Computed values

Formula	Space group	Theory	Remark	Result
W2FeB2	Immm	DFT-r2SCAN	-	density 14.30 g cm⁻³; E_compound − E_competing phases 16 meV/atom; cohesion energy 6.96 eV/atom; Fermi-level density of states 0.41 per eV per atom
amorphous Mo58N33Ti9	-	DFT-r2SCAN	a learned potential made the glass	density 8.430 g cm⁻³; CN_avg 10.053; mean bond length ⟨d⟩ 2.623 Å; formation energy per atom -0.309 eV/atom
NbPO5	P42/m	DFT-r2SCAN	-	density 4.56 g cm⁻³; E_compound − E_competing phases 259 meV/atom; cohesion energy 5.85 eV/atom
LaScC2	P2/m	r²SCAN+rVV10	-	density 4.70 g cm⁻³; E_compound − E_competing phases 194 meV/atom; cohesion energy 6.24 eV/atom; Fermi-level density of states 0.04 per eV per atom
CsY2InSe4	Pm	DFT-r2SCAN	-	density 4.75 g cm⁻³; E_compound − E_competing phases 35 meV/atom; cohesion energy 4.45 eV/atom
a-Ge16Se57S27	-	r²SCAN+rVV10	a learned potential made the glass	density 3.63 g cm⁻³
amorphous Si76Sr24 oxide	-	r²SCAN+rVV10	a learned potential made the glass	density 2.91 g cm⁻³
Bi2FeScO6	P21	DFT-r2SCAN	-	density 7.80 g cm⁻³; E_compound − E_competing phases 39 meV/atom; cohesion energy 5.02 eV/atom
Al3InS4F4	P3m1	HSE06+D3	-	density 2.756 g cm⁻³; average nearest-neighbor distance 1.917 Å; a 7.423 Å; mean distance between the In site and its first-shell neighbors 1.981 Å
MnScHf2O5N	P31m	r²SCAN+U	-	density 7.43 g cm⁻³; E_compound − E_competing phases 187 meV/atom; Fermi-level density of states 0.15 per eV per atom
Cd3BeTe4	R3m	r²SCAN+rVV10	-	density 5.64 g cm⁻³; cohesion energy 2.67 eV/atom
TlAsO2	Pca21	r²SCAN+rVV10	-	density 7.04 g cm⁻³; E_compound − E_competing phases -12 meV/atom; cohesion energy 3.95 eV/atom
a-(HfO2)0.59(SiO2)0.41	-	r²SCAN+rVV10	a learned potential made the glass	density 6.31 g cm⁻³
TiNbC2	R-3m	DFT-r2SCAN	-	density 6.39 g cm⁻³; E_compound − E_competing phases 7 meV/atom; cohesion energy 7.43 eV/atom; Fermi-level density of states 0.30 per eV per atom
Au4Si	I4/m	DFT-r2SCAN	-	density 15.70 g cm⁻³; average nearest-neighbor distance 2.568 Å; a 6.152 Å; c 4.559 Å; average distance from the Si site to its 12 nearest neighbors 2.904 Å
Cs2Zn2SbP	P-6m2	DFT-r2SCAN	-	density 4.649 g cm⁻³; average nearest-neighbor distance 2.949 Å; a 4.364 Å; c 11.89 Å; average distance from the Sb site to its 3 nearest neighbors 2.520 Å
NbMnSi	Pnma	DFT-r2SCAN	-	density 6.90 g cm⁻³; E_compound − E_competing phases -72 meV/atom; cohesion energy 5.39 eV/atom; Fermi-level density of states 0.30 per eV per atom
CsTiF5	Pnma	r²SCAN+rVV10	-	density 3.83 g cm⁻³; E_compound − E_competing phases -6 meV/atom; cohesion energy 5.10 eV/atom
ZrTi3V8	Cm	DFT-r2SCAN	-	density 5.72 g cm⁻³
amorphous Si87K13 oxide	-	r²SCAN+rVV10	a learned potential made the glass	density 2.20 g cm⁻³
Zr65W14Cu12Si9 metallic glass	-	DFT-r2SCAN	a learned potential made the glass	density 7.903 g cm⁻³; CN_avg 12.123; mean bond length ⟨d⟩ 3.048 Å; formation energy per atom -0.044 eV/atom
MgAg3Ga	P21/c	DFT-r2SCAN	-	density 8.02 g cm⁻³; E_compound − E_competing phases 26 meV/atom; cohesion energy 2.71 eV/atom; Fermi-level density of states 0.27 per eV per atom
LaNi2Au3	Imm2	DFT-r2SCAN	-	density 13.4 g cm⁻³
FeScSe3	P21/m	r²SCAN+rVV10	-	density 4.69 g cm⁻³; E_compound − E_competing phases 65 meV/atom; cohesion energy 4.56 eV/atom
amorphous Ge48Se38Te14	-	r²SCAN+rVV10	a learned potential made the glass	density 4.968 g cm⁻³; tensile modulus 28.042 GPa; CN_avg 2.923; mean bond length ⟨d⟩ 2.552 Å; formation energy per atom -0.077 eV/atom
Mn(CO3)(O2)	P1	r²SCAN+U+rVV10	-	density 2.86 g cm⁻³
LiVTe2	C2/m	r²SCAN+rVV10	-	density 5.65 g cm⁻³; E_compound − E_competing phases 23 meV/atom; cohesion energy 3.67 eV/atom; Fermi-level density of states 0.31 per eV per atom
a-Sn15Ge7As13Se65	-	r²SCAN+rVV10	a learned potential made the glass	density 4.707 g cm⁻³; tensile modulus 17.579 GPa; CN_avg 2.597; mean bond length ⟨d⟩ 2.490 Å; formation energy per atom -0.181 eV/atom
Er3ScS6	P21/m	r²SCAN+rVV10	-	density 5.75 g cm⁻³; E_compound − E_competing phases 0 meV/atom
Ti6MoAl5	Cmmm	DFT-r2SCAN	-	density 4.49 g cm⁻³
amorphous Fe65Co24B11	-	DFT-r2SCAN	a learned potential made the glass	density 7.75 g cm⁻³
BiPtS3	P-1	r²SCAN+rVV10	-	density 6.98 g cm⁻³; E_compound − E_competing phases 90 meV/atom; cohesion energy 3.95 eV/atom; Fermi-level density of states 0.17 per eV per atom